Simulation summary

Task: estimate the DFT (r2SCAN) result for LiTlSb2 in P4/mmm.
Answer: flat-surface absorptance averaged over the solar spectrum 30 %, quasi-static Q_LSPR (−ε1/ε2) at 350 nm 0.84, R at 350 nm 70 %, T_vis (daylight, 10 nm thick film) 26 % and difference in reflectivity between polarization directions at a wavelength of 350 nm 18 points

Q: What does DFT (r2SCAN) give for Mg₅Hg₃Sb in P6₃/mcm, No. 193?
A: The flat-surface absorptance averaged over the solar spectrum is 19 %, the quasi-static Q_LSPR (−ε1/ε2) at 300 nm is 1.97, the R at 300 nm is 74 %, the T_vis (daylight, 10 nm thick film) is 18 %, the difference in reflectivity between polarization directions at a wavelength of 300 nm is 5 points and the median-to-maximum ratio of the plasma frequencies along the three principal axes is 0.73.

Q: What does r²SCAN+rVV10 give for Pt₃Sn₂Te₂ in P3̄m1, No. 164?
A: The flat-surface absorptance averaged over the solar spectrum is 40 %, the quasi-static Q_LSPR (−ε1/ε2) at 1064 nm is 0.18, the R at 1064 nm is 61 %, the T_vis (daylight, 10 nm thick film) is 28 %, the difference in reflectivity between polarization directions at a wavelength of 1064 nm is 13 points and the median-to-maximum ratio of the plasma frequencies along the three principal axes is 1.

Q: What does DFT (r2SCAN) give for Ti₂WMo₃Re₄ in R3̄m, No. 166?
A: The flat-surface absorptance averaged over the solar spectrum is 36 %, the quasi-static Q_LSPR (−ε1/ε2) at 633 nm is 0.00, the R at 633 nm is 57 %, the T_vis (daylight, 10 nm thick film) is 16 %, the difference in reflectivity between polarization directions at a wavelength of 633 nm is 0 points and the avg. imaginary dielectric constant from band-to-band transitions (800–2500 nm) is 71.0.

Task: estimate the DFT (r2SCAN) result for RbAu₅ in P6/mmm, No. 191.
Answer: flat-surface absorptance averaged over the solar spectrum 42 %, quasi-static Q_LSPR (−ε1/ε2) at 555 nm 0.00, R at 555 nm 47 %, T_vis (daylight, 10 nm thick film) 36 % and difference in reflectivity between polarization directions at a wavelength of 555 nm 46 points

Q: What does DFT (r2SCAN) give for α-Ti₃AlC₂?
A: The flat-surface absorptance averaged over the solar spectrum is 49 %, the quasi-static Q_LSPR (−ε1/ε2) at 633 nm is 0.00, the R at 633 nm is 47 %, the difference in reflectivity between polarization directions at a wavelength of 633 nm is 14 points and the median-to-maximum ratio of the plasma frequencies along the three principal axes is 1.

Task: estimate the DFT (r2SCAN) result for CuBeAl in Imma, No. 74.
Answer: flat-surface absorptance averaged over the solar spectrum 34 %, quasi-static Q_LSPR (−ε1/ε2) at 250 nm 0.89, R at 250 nm 60 % and T_vis (daylight, 10 nm thick film) 12 %

Q: What does DFT (r2SCAN) give for SrAu₅ in P6/mmm, No. 191?
A: The flat-surface absorptance averaged over the solar spectrum is 33 %, the quasi-static Q_LSPR (−ε1/ε2) at 633 nm is 0.29, the R at 633 nm is 62 %, the T_vis (daylight, 10 nm thick film) is 41 %, the difference in reflectivity between polarization directions at a wavelength of 633 nm is 43 points and the median-to-maximum ratio of the plasma frequencies along the three principal axes is 0.64.

Q: What does r²SCAN+rVV10 give for Y3H2S3 in I4/mmm?
A: The flat-surface absorptance averaged over the solar spectrum is 71 %, the quasi-static Q_LSPR (−ε1/ε2) at 633 nm is 0.00 and the R at 633 nm is 11 %.

Task: estimate the DFT (r2SCAN) result for SrMg₃Pd in P4/mbm, No. 127.
Answer: flat-surface absorptance averaged over the solar spectrum 20 %, quasi-static Q_LSPR (−ε1/ε2) at 633 nm 2.41, R at 633 nm 83 %, T_vis (daylight, 10 nm thick film) 49 %, difference in reflectivity between polarization directions at a wavelength of 633 nm 7 points and median-to-maximum ratio of the plasma frequencies along the three principal axes 0.64

Task: estimate the DFT (r2SCAN) result for CaAu in Pnma, No. 62.
Answer: flat-surface absorptance averaged over the solar spectrum 37 %, quasi-static Q_LSPR (−ε1/ε2) at 633 nm 1.13, R at 633 nm 66 %, T_vis (daylight, 10 nm thick film) 52 %, difference in reflectivity between polarization directions at a wavelength of 633 nm 28 points and median-to-maximum ratio of the plasma frequencies along the three principal axes 0.92

Q: What does DFT (r2SCAN) give for PtTe2 in P-3m1?
A: The flat-surface absorptance averaged over the solar spectrum is 36 %, the quasi-static Q_LSPR (−ε1/ε2) at 633 nm is 0.16, the R at 633 nm is 64 % and the T_vis (daylight, 10 nm thick film) is 16 %.